Ir6MoSi6 [P6/mmm, No. 191] by DFT (r2SCAN) (remark: another spin order may be lower) -> net magnetic moment 2.16 μB per formula unit
MoReS2Se2 [P-6m2, No. 187] by DFT (PBEsol) -> magnetic moment 0.00 μB/formula unit